HoIrSi in Pnma, #62 was studied in DFT-r2SCAN, where its ε2 at 0.5 eV excluding the intraband (Drude) term equals 28, its ε2 at 0.75 eV excluding the intraband (Drude) term equals 21, its ε2 at 1 eV excluding the intraband (Drude) term equals 22, its ε2 at 1.25 eV excluding the intraband (Drude) term equals 22, its ε2 at 1.5 eV excluding the intraband (Drude) term equals 20 and its ε2 at 2 eV excluding the intraband (Drude) term equals 12. LaYInAl in P4mm, #99 was studied in DFT-r2SCAN, where its CIE 1976 lightness equals 83, its a* coordinate in CIELAB color space equals 0.00, its CIE b* equals 1 and its metric chroma C*ab equals 1. Within SevenNet-0 (machine-learned potential), BaSrSn4 in P2/m, #10 is found to have a VRH shear modulus G of 6.95 GPa, a polycrystalline Young's modulus (Hill) of 19.20 GPa, a Poisson's ratio (Voigt–Reuss–Hill average) of 0.381, a longitudinal wave speed cL in a polycrystal of 2.549 km s⁻¹, a polycrystalline transverse sound velocity of 1.120 km s⁻¹ and a Debye temperature from elastic constants of 115.1 K. Experimentally, CsO2 (I4/mmm) has a formation enthalpy of -0.988 eV/atom (298 K). Within PET-OMATPES (a learned potential that was trained on r2SCAN), at its own relaxed structure and not DFT's, tetragonal CsO2 is found to have a ΔHf of -0.94 eV/atom. Within r2SCAN+SOC, Y5SnSe4 in I4/m, #87 is found to have a D(E) averaged from about 0.4 eV below to about 0.4 eV above EF of 0.408 states/eV per atom. GeSeS in Pmm2, #25 was studied in r2SCAN+rVV10, where its ΔHf equals -0.30 eV/atom. Fr2LiCr3F12 in R-3m was studied in r2SCAN+U, where its conduction-band effective mass equals 3.80 m0. Within r2SCAN+U+rVV10, Na3Tl3MnBr8 in R-3m, #166 is found to have an asymptotic Curie temperature of -2.5 K. BeHg2Se2Te in Imm2, #44 was studied in DFT-PBEsol, where its ΔHf equals -0.31 eV/atom. Within Tersoff (force field), Si5C3 in R3m, #160 (under uniaxial strain of -2% in the [0001] direction) is found to have a minimum optical phonon frequency ω_min at the Γ point (imaginary modes negative) of 131.1 cm-1. Within SevenNet-0+D3(BJ) (machine-learned potential), Ba2CdF6 in P-3m1 is found to have a minimum optical phonon frequency ω_min at the Γ point (imaginary modes negative) of -122.5 cm-1. A neutral vacancy on the oxygen sublattice in BaZr(BO3)2 in R-3c, #167 (O-rich) was studied in DFT-r2SCAN, where its formation energy equals 6.52 eV.